Computed values

Calculations on Ag2ZnGaS4 (I-4) with r²SCAN yield an imaginary part of the interband dielectric function at 3 eV of 0.61 and an imaginary part of the interband dielectric function at 5 eV of 4.7.

With r²SCAN, we obtain for InCuRh2Sc4 (R-3m) an imaginary part of the interband dielectric function at 3 eV of 11 and an imaginary part of the interband dielectric function at 5 eV of 9.2.

Calculations on Ir4Rh (R-3m) with r²SCAN yield an imaginary part of the interband dielectric function at 3 eV of 17 and an imaginary part of the interband dielectric function at 5 eV of 5.2.

With r²SCAN, we obtain for Pd4La3Si2 (C2/m) an imaginary part of the interband dielectric function at 0.5 eV of 62, an imaginary part of the interband dielectric function at 0.75 eV of 35, an imaginary part of the interband dielectric function at 1 eV of 28, an imaginary part of the interband dielectric function at 1.25 eV of 24, an imaginary part of the interband dielectric function at 1.5 eV of 18 and an imaginary part of the interband dielectric function at 2 eV of 14.

Calculations on Sc8Ge3AsTe4 (R-3m) with r²SCAN yield an imaginary part of the interband dielectric function at 0.5 eV of 0.61, an imaginary part of the interband dielectric function at 0.75 eV of 2.4, an imaginary part of the interband dielectric function at 1 eV of 8.3, an imaginary part of the interband dielectric function at 1.25 eV of 13, an imaginary part of the interband dielectric function at 1.5 eV of 16 and an imaginary part of the interband dielectric function at 2 eV of 14.

Calculations on Sc8As3SeS4 (R-3m) with r²SCAN yield an imaginary part of the interband dielectric function at 0.5 eV of 31, an imaginary part of the interband dielectric function at 0.75 eV of 9.9, an imaginary part of the interband dielectric function at 1 eV of 4.6, an imaginary part of the interband dielectric function at 1.25 eV of 2.8, an imaginary part of the interband dielectric function at 1.5 eV of 2.7 and an imaginary part of the interband dielectric function at 2 eV of 4.2.

With r²SCAN, we obtain for AuNbTiHf (P4mm) an imaginary part of the interband dielectric function at 0.5 eV of 68, an imaginary part of the interband dielectric function at 0.75 eV of 51, an imaginary part of the interband dielectric function at 1 eV of 43, an imaginary part of the interband dielectric function at 1.25 eV of 25, an imaginary part of the interband dielectric function at 1.5 eV of 22 and an imaginary part of the interband dielectric function at 2 eV of 19.

With r²SCAN, we obtain for Fe5ZnAl2 (I4/mmm) an imaginary part of the interband dielectric function at 3 eV of 12 and an imaginary part of the interband dielectric function at 5 eV of 6.0.

With r²SCAN, we obtain for AgRh3Zr8 (P4/mmm) an imaginary part of the interband dielectric function at 3 eV of 15 and an imaginary part of the interband dielectric function at 5 eV of 9.9.

With r²SCAN, we obtain for Ga4ZnPt3Sr2 (P-4m2) an imaginary part of the interband dielectric function at 3 eV of 6.1 and an imaginary part of the interband dielectric function at 5 eV of 6.0.

With r²SCAN, we obtain for TlLi3 (Fm-3m) an imaginary part of the interband dielectric function at 0.5 eV of 31, an imaginary part of the interband dielectric function at 0.75 eV of 31, an imaginary part of the interband dielectric function at 1 eV of 18, an imaginary part of the interband dielectric function at 1.25 eV of 6.9, an imaginary part of the interband dielectric function at 1.5 eV of 3.7 and an imaginary part of the interband dielectric function at 2 eV of 1.6.

Calculations on In7Ag5Ba (Imm2) with r²SCAN yield an imaginary part of the interband dielectric function at 0.5 eV of 111, an imaginary part of the interband dielectric function at 0.75 eV of 81, an imaginary part of the interband dielectric function at 1 eV of 64, an imaginary part of the interband dielectric function at 1.25 eV of 52, an imaginary part of the interband dielectric function at 1.5 eV of 41 and an imaginary part of the interband dielectric function at 2 eV of 22.

With r²SCAN, we obtain for Pd3SbO8 (R-3m) an imaginary part of the interband dielectric function at 3 eV of 7.8 and an imaginary part of the interband dielectric function at 5 eV of 6.2.

With r²SCAN, we obtain for PtCu6Zn2 (C2/m) an imaginary part of the interband dielectric function at 0.5 eV of 112, an imaginary part of the interband dielectric function at 0.75 eV of 50, an imaginary part of the interband dielectric function at 1 eV of 27, an imaginary part of the interband dielectric function at 1.25 eV of 14, an imaginary part of the interband dielectric function at 1.5 eV of 8.5 and an imaginary part of the interband dielectric function at 2 eV of 7.4.

With r²SCAN, we obtain for Ag3Mg2Ba (Cmcm) an imaginary part of the interband dielectric function at 3 eV of 4.5 and an imaginary part of the interband dielectric function at 5 eV of 3.4.

Calculations on BiZrHf2 (P4/mmm) with r²SCAN yield an imaginary part of the interband dielectric function at 3 eV of 15 and an imaginary part of the interband dielectric function at 5 eV of 15.

Calculations on SnPdSr (P-62m) with r²SCAN yield an imaginary part of the interband dielectric function at 3 eV of 9.8 and an imaginary part of the interband dielectric function at 5 eV of 6.3.

With r²SCAN, we obtain for SrPtIn3 (I4mm) an imaginary part of the interband dielectric function at 0.5 eV of 36, an imaginary part of the interband dielectric function at 0.75 eV of 29, an imaginary part of the interband dielectric function at 1 eV of 30, an imaginary part of the interband dielectric function at 1.25 eV of 29, an imaginary part of the interband dielectric function at 1.5 eV of 25 and an imaginary part of the interband dielectric function at 2 eV of 12.

With r2SCAN+rVV10, we obtain for BiY6Sb5 (C2/m) an imaginary part of the interband dielectric function at 3 eV of 11 and an imaginary part of the interband dielectric function at 5 eV of 11.

With r²SCAN, we obtain for Sc2HfSi2 (P4/mbm) an imaginary part of the interband dielectric function at 0.5 eV of 54, an imaginary part of the interband dielectric function at 0.75 eV of 43, an imaginary part of the interband dielectric function at 1 eV of 26, an imaginary part of the interband dielectric function at 1.25 eV of 19, an imaginary part of the interband dielectric function at 1.5 eV of 12 and an imaginary part of the interband dielectric function at 2 eV of 16.

With r²SCAN, we obtain for Sn3ZnSr2 (Pmm2) an imaginary part of the interband dielectric function at 0.5 eV of 41, an imaginary part of the interband dielectric function at 0.75 eV of 18, an imaginary part of the interband dielectric function at 1 eV of 17, an imaginary part of the interband dielectric function at 1.25 eV of 14, an imaginary part of the interband dielectric function at 1.5 eV of 13 and an imaginary part of the interband dielectric function at 2 eV of 18.

With r²SCAN, we obtain for AuPd5P (P4/mmm) an imaginary part of the interband dielectric function at 0.5 eV of 36, an imaginary part of the interband dielectric function at 0.75 eV of 63, an imaginary part of the interband dielectric function at 1 eV of 64, an imaginary part of the interband dielectric function at 1.25 eV of 32, an imaginary part of the interband dielectric function at 1.5 eV of 22 and an imaginary part of the interband dielectric function at 2 eV of 17.

With r²SCAN, we obtain for ZnAuAg (Cm) an imaginary part of the interband dielectric function at 3 eV of 5.8 and an imaginary part of the interband dielectric function at 5 eV of 4.0.

With r²SCAN, we obtain for Mo5W4 (I4/mmm) an imaginary part of the interband dielectric function at 0.5 eV of 22, an imaginary part of the interband dielectric function at 0.75 eV of 23, an imaginary part of the interband dielectric function at 1 eV of 21, an imaginary part of the interband dielectric function at 1.25 eV of 18, an imaginary part of the interband dielectric function at 1.5 eV of 20 and an imaginary part of the interband dielectric function at 2 eV of 29.